Computed values

compound	symmetry	functional	net magnetic moment [μB/atom]
trigonal TiVGaC	#164	r²SCAN	0.00